When iridium nickel silicide (IrNi7Si8) (No. 8) is calculated with PW91, the unit cell volume (32 atoms) is 406.0 Å³ and the volume per atom is 12.69 Å³.
When Hf4Ta8BiSb2As (No. 25) is calculated with r2SCAN, the unit cell volume (Z = 1) is 313.8 Å³.
When Al3P2Sb (No. 44) is calculated with PET-MAD-S 1.6 (machine-learned potential), the cell volume V is 278.2 Å³ and the number of formula units Z is 2.
We ran LDA on CuAu-I-type Ga2SbAs and found that its cell volume is 101.4 Å³ and its number of formula units Z is 1.
When CaMgCu4 (F-43m) is calculated with r2SCAN, the volume of the conventional unit cell (Z = 4) is 371.0 Å³ and the volume per atom is 15.46 Å³.
When Ga3InNAs3 (No. 38) is calculated with PET-MAD-S 1.6 (machine-learned potential), the cell volume V is 337.3 Å³, the number of formula units Z is 2 and the volume per atom is 21.08 Å³.
We ran r2SCAN on InAl7N8 (Cm) and found that its unit cell volume (32 atoms) is 351.7 Å³ and its volume per atom is 10.99 Å³.
When TaNbP2 (Pmm2) is calculated with MACE-MPA-0 (machine-learned potential), the unit cell volume is 124.0 Å³ and the number of formula units Z is 2.
We ran EAM (force field) on intermetallic Ti3Ni2Al (No. 123) and found that its cell volume V (Z = 1) is 91.72 Å³ and its volume per atom is 15.29 Å³.
When Cd2Zn2Hg2S5Te (No. 1) is calculated with Stillinger-Weber (force field), the unit-cell volume (Z = 1) is 294.8 Å³.
When ordered K1.5Na0.5TeO4 (No. 164) is calculated with r²SCAN+rVV10, the unit cell volume is 235.8 Å³ and the number of atoms in the cell is 14.
We ran PBEsol on normal spinel Mg2SnO4 (No. 227) and found that its unit cell volume (Z = 8) is 631.7 Å³.
When intermetallic TiAl8 (No. 139) is calculated with SevenNet-l3i5 (machine-learned potential), the unit cell volume is 289.6 Å³ and the number of atoms in the cell is 18.
When Cu2CdGeSeS3 (No. 8) is calculated with r2SCAN, the unit cell volume (Z = 2) is 328.5 Å³.
We ran r2SCAN on WMoGeSi (No. 25) and found that its volume of the unit cell is 61.35 Å³ and its number of formula units Z is 1.
We ran RPBE on CuCo3 (Cmmm) and found that its cell volume is 92.01 Å³ and its number of formula units Z is 2.
We ran r2SCAN on Cu2Au5Ga (I4/mmm) and found that its volume of the conventional unit cell is 254.2 Å³ and its number of formula units Z is 2.
We ran r2SCAN on AuSnBi (F-43m) and found that its volume of the conventional unit cell (Z = 4) is 326.1 Å³.
We ran HSE06 on GaGeSb2 (No. 166) and found that its volume of the unit cell (hexagonal axes) is 284.6 Å³, its number of atoms in the cell is 12 and its volume per atom is 23.71 Å³.
When cubic perovskite PbSnO3 is calculated with r2SCAN, the unit cell volume (Z = 1) is 67.97 Å³ and the volume per atom is 13.59 Å³.
We ran r2SCAN on Ca5Ni3 (I4/mcm) and found that its unit cell volume (32 atoms) is 788.5 Å³.
When SmMoTe5 (P-1) is calculated with r2SCAN, the unit-cell volume is 845.9 Å³ and the number of atoms in the cell is 28.
When ordered Hg0.5Zn0.5S0.5Se0.5 (No. 25) is calculated with Stillinger-Weber (force field), the conventional cell volume (4 atoms) is 95.72 Å³ and the volume per atom is 23.93 Å³.
We ran PET-OMat-S (machine-learned potential) on KRuSe2 (R3m) and found that its unit-cell volume (hexagonal axes) is 283.9 Å³ and its number of formula units Z is 3.
When CsCl-type ScAg is calculated with HSE06+D3, the unit cell volume is 37.98 Å³ and the number of formula units Z is 1.
We ran PET-OMAD-S (machine-learned potential) on ReAlGe (P4/nmm) and found that its volume of the unit cell is 85.54 Å³ and its number of formula units Z is 2.
When Bi2Se2S (No. 166) is calculated with r2SCAN, the cell volume V (hexagonal axes, 15 atoms) is 438.4 Å³.
When CsIF6 (No. 166) is calculated with MS2, the unit-cell volume (hexagonal axes, Z = 3) is 491.9 Å³.
When CsNaY3(O2)F9 (No. 1) is calculated with r²SCAN+rVV10, the conventional cell volume (Z = 1) is 241.9 Å³.
We ran rev-vdW-DF2 on indium gallium selenide (InGaSe2) (No. 15) and found that its volume of the unit cell is 421.6 Å³ and its number of formula units Z is 4.
When chalcopyrite CdGeP2 (No. 122) is calculated with BLYP, the unit-cell volume (16 atoms) is 392.3 Å³.
When cobalt nickel silicide (Co2NiSi2) (No. 160) is calculated with PET-OMat-S (machine-learned potential), the unit cell volume (hexagonal axes) is 163.5 Å³ and the number of atoms in the cell is 15.